DFT results

Within r2SCAN, NaNd₃GeS₇ [P6₃] is found to have an electron Fröhlich coupling constant of 1.72, an electron polaron binding energy Ep of 57 meV, a polaron mass for electrons of 1.2 m₀, a hole Fröhlich parameter αh of 2.31, a binding energy E_pol of a hole polaron of 77 meV and a m_pol (holes) of 2.5 m₀.
A (001)-oriented surface of BaCu₆P₂ [P4/mmm] was studied in RPBE, where its adsorption energy of atomic hydrogen at the GGA-RPBE level equals 0.384 eV.